{"compound": "BaTiTa3Nb4O14", "space_group": "Pmc21", "system": "gap: HSE06, wavelength: 248, period: 100, width: 30, height: 150", "method": "r²SCAN with the gap of HSE06, with independent particles", "optical constant n of the film at a wavelength of 248 nm": 2.67, "extinction coefficient κ of the film at a wavelength of 248 nm": 0.70}